HSE gives Sr2As2O2Te3 (C2/m, #12) a conventional cell volume (18 atoms) of 462.2 Å³ and a volume per atom of 25.68 Å³.
GGA-PBEsol predicts that Cs2BaCdAs2 (I4mm, #107) has a conventional cell volume of 1760 Å³ and a number of formula units Z of 8.
r²SCAN gives MgCdGa4O8 (F-43m, #216) a conventional cell volume of 611.3 Å³, a number of atoms in the cell of 56 and a volume per atom of 10.92 Å³.
MACE-MPA-0 (machine-learned potential) predicts that WTaAl4 (Imma) has a conventional cell volume of 371.6 Å³ and a number of atoms in the cell of 24.
DFT-LDA gives BaRhCu2 (R-3m, #166) a conventional cell volume (hexagonal axes, 12 atoms) of 245.1 Å³.
r2SCAN+rVV10 gives C10H14CoN2O10P2 (P21/c, #14) a conventional cell volume (Z = 2) of 758.2 Å³ and a volume per atom of 9.720 Å³.
GGA-PBEsol gives ThP2 (P4/nmm, #129) a conventional cell volume (Z = 2) of 126.7 Å³.
r²SCAN predicts that TaCo3H (P63/mmc) has a conventional cell volume of 98.70 Å³ and a number of atoms in the cell of 10.
r²SCAN predicts that PrNi7 (C2/m, #12) has a conventional cell volume of 419.5 Å³ and a number of atoms in the cell of 32.
r²SCAN predicts that Ni6BBi2 (Fm-3m, #225) has a conventional cell volume of 468.9 Å³ and a number of atoms in the cell of 36.
r²SCAN predicts that Na2ZnO2 (P21/c, #14) has a conventional cell volume of 257.8 Å³, a number of formula units Z of 4 and a volume per atom of 12.89 Å³.
EAM (force field) gives NiAu3 (I4/mmm, #139) a conventional cell volume (8 atoms) of 124.9 Å³.